Calculated properties

Task: estimate the DD-RSH-CAM result for a vacant O site in La2O2(O2) (C2/m, No. 12) (site 4i at 0.15 0 0.86).
Answer: E(0/−2) - E_VBM 3.36 eV and E_CBM - E(0/−2) 3.31 eV

Q: What does DFT-HSE06 give for Ho incorporated on the Sn sublattice in HfSnS3 (Pnma, No. 62) (remark: 4f levels left out)?
A: The E(+1/0) - E_VBM is 1.65 eV and the E_CBM - E(+1/0) is 0.02 eV.

Task: estimate the r2SCAN with HSE06 band edges result for Tm on Sr's site in SrSc2F8 (C2/m) (remark: further charges may be stable; 4f levels left out).
Answer: E(+1/0) - E_VBM 7.25 eV and E_CBM - E(+1/0) 0.86 eV

Task: estimate the DFT-r2SCAN result for Ga on As's site next to N on As's site in zinc-blende GaAs (F-43m) (remark: at or just beyond a band edge in HSE06).
Answer: E(+2/+1) - E_VBM -0.23 eV

Q: What does DFT-HSE06 give for Ti incorporated on the Al sublattice in delafossite silver aluminium oxide (R-3m, No. 166) (remark: further charges may be stable)?
A: The E(+1/0) - E_VBM is 2.32 eV and the E_CBM - E(+1/0) is 0.49 eV.

Task: estimate the PBE0 result for the Y–N complex (Y_Zr–N_O) in zircon-type ZrSiO4 (remark: the host may rearrange around N_O–Y_Zr(+1)).
Answer: E(+1/0) - E_VBM 1.93 eV

Task: estimate the DFT-HSE06 result for N on O's site in witherite (BaCO3) (Pnma) (site 4c at 0.09 0.25 0.6) (remark: further charges may be stable).
Answer: E(0/−1) - E_VBM 3.11 eV and E_CBM - E(0/−1) 3.16 eV

Q: What does DFT-HSE06 give for an interstitial H atom in tetragonal barium dioxide?
A: The E(+1/−1) - E_VBM is 1.08 eV and the E_CBM - E(+1/−1) is 2.74 eV.

Q: What does r2SCAN with HSE06 band edges give for N incorporated on the O sublattice in γ-calcium orthosilicate (site 4c at 0.41 0.25 0.25)?
A: The E(+1/0) - E_VBM is 1.12 eV, the E_CBM - E(+1/0) is 4.81 eV, the E(0/−1) - E_VBM is 2.83 eV and the E_CBM - E(0/−1) is 3.10 eV.

Task: estimate the DFT-HSE06 result for Al on Sn's site in Cu4CdZnSn2S8 (P-42m) (site 1c at 0 0 0.5).
Answer: E(0/−1) - E_VBM 0.06 eV and E_CBM - E(0/−1) 1.07 eV

Task: estimate the DFT-r2SCAN result for Ga on Al's site next to N on O's site in α-Al2O3 (R-3c) (remark: Ga_Al–N_O(+4) may not be converged).
Answer: E(+4/+3) - E_VBM -0.62 eV

Task: estimate the r2SCAN+rVV10 with HSE06 band edges result for an interstitial H atom in Na2AuSb (Cmcm, No. 63) (remark: further charges may be stable).
Answer: E(+1/−1) - E_VBM 0.61 eV and E_CBM - E(+1/−1) 0.06 eV

Task: estimate the DFT-HSE06 result for an O antisite on the F site in podlesnoite (BaCa2(CO3)2F2).
Answer: E(0/−1) - E_VBM 2.42 eV and E_CBM - E(0/−1) 4.36 eV

Task: estimate the DFT-HSE06 result for O vacancy in Bi2O3 (P-421c) (site 8e at 0.18 0.21 0.55) (remark: further charges may be stable).
Answer: E(+2/0) - E_VBM 2.59 eV and E_CBM - E(+2/0) 0.09 eV

Task: estimate the DD-RSH-CAM result for a Bi antisite on the Mg site in BiMgVO5 (P21/c, No. 14).
Answer: E(+1/0) - E_VBM 3.80 eV and E_CBM - E(+1/0) 1.84 eV

Task: estimate the r2SCAN with HSE06 band edges result for a vacant B site in MgB9N (R-3m, No. 166) (site 18h at 0.11 0.89 0.54).
Answer: E(−1/−2) - E_VBM 2.07 eV and E_CBM - E(−1/−2) 0.30 eV

Task: estimate the DD-RSH-CAM result for P on S's site in Rb2S2 (P-62m) (site 4h at 1/3 2/3 0.18).
Answer: E(+1/0) - E_VBM 1.16 eV, E_CBM - E(+1/0) 3.14 eV, E(0/−1) - E_VBM 2.88 eV and E_CBM - E(0/−1) 1.42 eV

Task: estimate the r2SCAN with HSE06 band edges result for interstitial Co in Pb2ZrTiO6 (R3m) (remark: further charges may be stable).
Answer: E(+4/+3) - E_VBM 0.55 eV, E_CBM - E(+4/+3) 3.34 eV, E(+3/+2) - E_VBM 1.39 eV, E_CBM - E(+3/+2) 2.49 eV, E(+2/+1) - E_VBM 2.39 eV and E_CBM - E(+2/+1) 1.49 eV

Task: estimate the DFT-HSE06 result for a Cu self-interstitial in Cu3PSe3S (Cm, No. 8).
Answer: E(+1/0) - E_VBM 1.09 eV and E_CBM - E(+1/0) 0.03 eV

Q: What does DD-RSH-CAM give for a vacant O site in ordered BaZr0.75Ti0.25O3 (I4mm, No. 107) (site 2a at 0 0 -0.0) (remark: further charges may be stable; By its imaginary polar vibration the perfect crystal would distort at 0 K, and these numbers are for the undistorted form)?
A: The E(+2/+1) - E_VBM is 4.17 eV, the E_CBM - E(+2/+1) is 1.12 eV, the E(+1/0) - E_VBM is 5.01 eV and the E_CBM - E(+1/0) is 0.28 eV.

Task: estimate the DD-RSH-CAM result for a La antisite on the In site in perovskite lanthanum indium oxide (remark: further charges may be stable).
Answer: E(+2/0) - E_VBM 0.93 eV and E_CBM - E(+2/0) 4.35 eV

Q: What does DD-RSH-CAM give for Si on Al's site in ZnAl2O4 spinel (Fd-3m)?
A: The E(+1/0) - E_VBM is 7.84 eV and the E_CBM - E(+1/0) is 0.07 eV.

Task: estimate the DFT-HSE06 result for O incorporated on the N sublattice in Sr3WN4 (Pmn21, No. 31) (site 4b at 0.2 0.69 0.55).
Answer: E(+1/−1) - E_VBM 2.62 eV and E_CBM - E(+1/−1) 0.51 eV

Task: estimate the r2SCAN+rVV10 with HSE06 band edges result for N on Se's site in 2H-MoSe2 (P63/mmc).
Answer: E(0/−1) - E_VBM 0.27 eV and E_CBM - E(0/−1) 1.12 eV

Q: What does DFT-HSE06 give for N on O's site in Zr(PO4)F (C2/c) (site 8f at 0.16 0.01 0.41)?
A: The E(+1/0) - E_VBM is 1.85 eV, the E_CBM - E(+1/0) is 4.29 eV, the E(0/−1) - E_VBM is 2.82 eV and the E_CBM - E(0/−1) is 3.31 eV.

Task: estimate the r2SCAN with HSE06 band edges result for a vacant Ca site in triclinic CaSi2O5 (site 2i at 0.32 0.96 0.32).
Answer: E(−1/−2) - E_VBM 1.69 eV and E_CBM - E(−1/−2) 5.24 eV

Task: estimate the DFT-r2SCAN result for the Y–W complex (Y_Hf–W_Hf) in ordered Hf0.5Zr0.5O2 (Pc, No. 7) (an ordered alloy) (remark: some electrons of W_Hf–Y_Hf(-4) may be the host's own; some electrons of W_Hf–Y_Hf(-5) may be the host's own; W_Hf–Y_Hf(-5) may not be converged).
Answer: E(−4/−5) - E_VBM 4.60 eV

Task: estimate the r2SCAN with HSE06 band edges result for a vacant Ba site in BaZn2(AsO4)2 (P21/c, No. 14).
Answer: E(−1/−2) - E_VBM 2.12 eV and E_CBM - E(−1/−2) 3.07 eV

Task: estimate the DFT-HSE06 result for Nb incorporated on the Te sublattice in sodium ditellurite (Na2Te2O5) (C2/c, No. 15) (site 8f at 0.06 0.5 0.18).
Answer: E(+1/0) - E_VBM 2.17 eV, E_CBM - E(+1/0) 1.91 eV, E(0/−1) - E_VBM 2.42 eV and E_CBM - E(0/−1) 1.67 eV

Task: estimate the DFT-HSE06 result for a vacant Ge site in Cu2CdGeTe2S2 (C2, No. 5).
Answer: E(+2/+1) - E_VBM 0.36 eV, E_CBM - E(+2/+1) 0.68 eV, E(−1/−2) - E_VBM 0.77 eV and E_CBM - E(−1/−2) 0.28 eV

Task: estimate the r2SCAN with HSE06 band edges result for Ca incorporated on the Y sublattice in Y6SeO12 (R-3, No. 148).
Answer: E(0/−1) - E_VBM 1.24 eV and E_CBM - E(0/−1) 2.68 eV

Task: estimate the DD-RSH-CAM result for Hf incorporated on the Mo sublattice in 2H-moly disulfide (P63/mmc, No. 194).
Answer: E(0/−1) - E_VBM 0.28 eV, E_CBM - E(0/−1) 1.20 eV, E(−1/−2) - E_VBM 0.80 eV and E_CBM - E(−1/−2) 0.67 eV